Crystal, Symmetry, Method, Result
MoFeIr2 intermetallic, #123, optPBE-vdW, unit-cell volume 55.65 Å³; number of atoms in the cell 4
HfGeSe, #129, r²SCAN+rVV10, unit cell volume 111.8 Å³; number of atoms in the cell 6
Li5Mn2BiP2, I4/mmm, r2SCAN, unit cell volume 341.8 Å³; number of atoms in the cell 20
tantalum titanium indium boride (TaTi2InB), #123, HISS, cell volume V 79.82 Å³; number of formula units Z 1
AlB2-type yttrium disilicide, -, BLYP, volume of the conventional unit cell (3 atoms) 61.05 Å³
Nb2IrCo5, Amm2, HSE06, unit cell volume (Z = 2) 194.2 Å³
mercury platinum sulfide (HgPt4S5), #15, r²SCAN+rVV10, volume of the unit cell 2296 Å³; number of formula units Z 12
Ti4PbSiN2, #10, PBEsol, volume of the unit cell (Z = 1) 108.5 Å³; volume per atom 13.56 Å³
ScRhIr2, P4/mmm, optB88-vdW, conventional cell volume (4 atoms) 61.08 Å³
strontium palladium chloride (SrPdCl6), #166, PET-OMat-S+D3(BJ) (machine-learned potential), volume of the conventional unit cell (hexagonal axes) 598.7 Å³; number of formula units Z 3
technetium gold fluoride (TcAuF6), #148, WC, unit cell volume (hexagonal axes) 345.0 Å³; number of atoms in the cell 24
WHf2SiO8, #3, PBE, cell volume V (Z = 1) 131.3 Å³